When a C-for-As substitution (C_As) in CuAu-I ordered GaInAs2 (chemically ordered alloy) is calculated with hybrid DFT (HSE06) (remark: shallow levels aren't counted), the stable charge state for all Fermi levels in the gap is -1 e.